Tl2VO3 (P21/m), temperature: 300 / HSE06 / HSE06-BTE ratio of four-phonon to total scattering for heat-conducting modes at room temperature 14.5 % / Λ50 at room temperature (phonon BTE, HSE06) 2.4 nm